First-principles data

crystal	space group	functional	remark	result
TaMoSe4	Cm	PBE+D3(BJ)	-	conventional cell volume 243.0 Å³; number of atoms in the cell 12
Hf2ZnIn	P4/mmm	PBEsol	-	unit cell volume (4 atoms) 75.89 Å³
Pb2SnSSe2	I4/mmm	r2SCAN	-	cell volume (Z = 2) 336.3 Å³; volume per atom 28.03 Å³
Ca2Sn3As	Cm	SevenNet-l3i5 (machine-learned potential)	-	volume of the unit cell (Z = 4) 660.0 Å³
RbRe2O2F9	P2/c	r2SCAN+rVV10	-	conventional cell volume (28 atoms) 401.0 Å³; volume per atom 14.32 Å³
LuFe2O4	R-3m	r2SCANh	-	unit cell volume (hexagonal axes, 21 atoms) 252.6 Å³
BiFeAl2O6	R3	PBEsol	not the ground state	volume of the unit cell (hexagonal axes) 307.7 Å³; number of atoms in the cell 30
Hf2SSe3	C2/m	PBE+D3(BJ)	-	unit-cell volume 570.2 Å³; number of formula units Z 4
InAl2NAs2	P3m1	PET-OMat-S (machine-learned potential)	-	volume of the conventional unit cell (12 atoms) 246.1 Å³; volume per atom 20.51 Å³
YCuAsO	P4/nmm	r2SCAN	-	cell volume (Z = 2) 130.1 Å³
InAl6N7	R3m	PBEsol	-	volume of the conventional unit cell (hexagonal axes, Z = 3) 468.1 Å³
GaAlSe3	R32	LDA	-	cell volume (hexagonal axes, 30 atoms) 614.0 Å³